| compound | space group | case | functional | magnetic ions' share of the states at the poorer edge of the gap by DMFT, taken as 0 if there is no gap or a wide band sets it [%] |
|---|---|---|---|---|
| MgTi2V2N5 | C2/m | double counting: fixed, bands: r2scan, kelvin: 600 | r2SCAN+DMFT at 600 K with a fixed double counting | 0.00 |
| 1T-iron ditelluride | - | double counting: fixed, kelvin: 600 | PBEsol+DMFT at 600 K with a fixed double counting | 0.00 |